[LDA] AuHfIn (space group F-43m): unit cell volume = 253.6 Å³, number of formula units Z = 4, volume per atom = 21.13 Å³